DFT results

compound & space group & system & theory & remark & result \\
\hline
Al₁₄Ca₁₃ & C2/m, #12 & (110)-oriented surface, outermost layer a half-occupied layer of CaAl₂, subsurface Ca & r²SCAN & - & specific surface energy 0.82 J m⁻² \\
Au₂P₃ & C2/m, #12 & (111)-oriented surface, outermost layer a half-occupied layer of Au, subsurface P & r²SCAN & - & electron work function 5.12 eV \\
PtNiCo₂ & P4₂/mmc, #131 & (111)-oriented surface & r²SCAN & - & specific surface energy 2.26 J m⁻² \\
AlMgLa₃S₇ & P6₃, #173 & Mg_Al, defect formation energy minimized over growth conditions & r2SCAN with HSE06 band edges & further charges may be stable & formation energy in the +1 charge state with the Fermi level at the valence band maximum 1.06 eV; formation energy in the -1 charge state with the Fermi level at the valence band maximum 2.08 eV \\
Pd₃B/GaN(0001̄) contact & - & - & r2SCAN with HSE06 band edges & this method failed its lab check & n-SBH 0.68 eV; p-SBH 2.47 eV \\
Cd₃Se₂S & Cc, #9 & - & G0W0@r2SCAN (with r2SCAN's spin-orbit coupling added) & - & computed direct QP gap (G₀W₀+SOC) 1.81 eV; computed G0W0+SOC direct–fundamental gap difference 0.00 eV \\
La4Br5Cl & C2/m & (010) surface, 6.0 Å film & PBEsol & - & specific surface energy 0.50 J m⁻² \\
Ruddlesden–Popper antiperovskite Li₇O₂Br₃ & - & mobile electrons & HSE06+SOC & - & Seebeck coefficient at 600 K and a carrier concentration of 1e+18 cm⁻³ -485 μV K⁻¹; Seebeck coefficient at 600 K and a carrier concentration of 1e+19 cm⁻³ -290 μV K⁻¹; Seebeck coefficient at 600 K and a carrier concentration of 1e+20 cm⁻³ -125 μV K⁻¹; Seebeck coefficient at 600 K and a carrier concentration of 1e+21 cm⁻³ -83 μV K⁻¹ \\
MnGeS₃ & P2₁/c, #14 & 300 K & r2SCAN+rVV10 & - & 50% thermal conductivity accumulation frequency 42 cm⁻¹; 90% thermal conductivity accumulation frequency 129 cm⁻¹ \\
AgRhZr₄ & P4/mmm, #123 & - & r²SCAN & - & electric field gradient V_zz at Rh -4.24 ×10²¹ V/m²; asymmetry parameter of the electric field gradient at Rh 0.00; electric field gradient V_zz at Ag -5.67 ×10²¹ V/m²; asymmetry parameter of the electric field gradient at Ag 0.00 \\
Mn₃Hf₂Ge & P6₃/mmc, #194 & (0001)-oriented surface & r²SCAN & - & electron work function 3.77 eV \\
Be₂₄C₉N₄ & P3̄m1, #164 & - & r²SCAN & - & mean atomic volume 6.8 A^3/atom \\
CdHg₂K₃F₉ & P3̄m1, #164 & - & r²SCAN & - & energy separation ΔE to the next valence band 0.00 eV \\
SnLa₄PSe₂ & P2/m, #10 & - & r2SCAN+rVV10 & - & lanthanum 5d occupation number per atom 2.0; lanthanum 4f occupation number per atom 0.2; barycentre of the filled part of the La 4f band referenced to the Fermi energy -2.04 eV; tin 5s occupation number per atom 1.3; barycentre of the filled part of the Sn 5s band referenced to the Fermi energy -6.83 eV; tin 5p occupation number per atom 2.9 \\
kyanite (Al₂SiO₅) & - & Vac_Al, 2i position, fractional coordinates 0.04, 0.32, 0.3 & r2SCAN with HSE06 band edges & further charges may be stable & ZPL of the conduction-band-to-defect transition (initial charge state -2) 3.95 eV; structural relaxation energy after a defect of charge -2 captures an electron 1.47 eV; avg. phonon energy (e⁻ capture at q = -2) 78 meV; Huang–Rhys factor (lower bound) for electron capture in the -2 charge state 18.8; classical nonradiative multiphonon (NMP) barrier for electron capture in charge state -2 1.04 eV; luminescence peak if a centre of charge -2 captures an electron radiatively 2.48 eV \\
GaPd₄Sr₂Sb₃ & P4̄m2, #115 & - & r²SCAN & - & first-neighbor distance r(Pd–Ga) 2.63 Å; first-neighbor distance r(Pd–Sb) 2.63 Å; first-neighbor distance r(Sr–Sb) 3.47 Å \\